Simulation summary

Crystal  Symmetry  Theory  Remark  Result
CaScAlSiO6  C2  r2SCAN meta-GGA  signs depend on the cell's orientation  nonlinear optical coefficient d23 -0.43 pm/V; nonlinear optical coefficient d22 -0.23 pm/V; nonlinear optical coefficient d14 -0.16 pm/V; nonlinear optical coefficient d16 0.05 pm/V
orthorhombic ordered In₀.₅Al₀.₅N  Pmc2₁  r2SCAN meta-GGA  signs depend on the cell's orientation  nonlinear optical coefficient d31 -4.20 pm/V; nonlinear optical coefficient d32 2.52 pm/V; nonlinear optical coefficient d33 -2.19 pm/V